Simulation summary

Formula  Space group  System  Functional  Remark  Result
Bi2(SeO3)2(SeO4)  C2/c  -  r2SCAN meta-GGA  -  modulus of elasticity in shear 22.1 GPa; elastic modulus (E) 54.8 GPa; Poisson's ratio σ 0.24; ρ 6.00 g/cm³; bulk modulus 33.4 GPa; universal anisotropy index A^U 1.6
LiZnP  F-43m  on the r2SCAN structure  QSGW  -  computed lowest direct bandgap 2.95 eV
InB5O8(OH)2  C2  holes  r2SCAN + SOC  The holes are so heavy that they may hop rather than move in bands, which the calculation assumes  peak relaxation-time-normalized power factor at 300 K 12 ×10¹⁰ W/(m K² s); peak relaxation-time-normalized power factor at 600 K 14 ×10¹⁰ W/(m K² s); peak relaxation-time-normalized power factor at 900 K 15 ×10¹⁰ W/(m K² s)
CsBC5  P-6m2  -  G₀W₀@r2SCAN, with spin-orbit coupling where it matters, at 300 K  -  electron DOS effective mass (G0W0) 0.49 m_0